Calculations on rutile hafnium oxide with r2SCAN meta-GGA yield a unit-cell volume (Z = 2) of 74.39 Å³.